DFT results

formula	symmetry	theory	density [g/cm^3]
Sr3VSb3	C2/m	HSE06 hybrid DFT	4.54